Computed values

According to r²SCAN with the gap of HSE06, with independent particles, monoclinic Ti3Na2O7 (space group P21/m, no. 11) has a film's extinction coefficient k at 532 nm of 0.00 and a film's refractive index n at 532 nm of 2.09.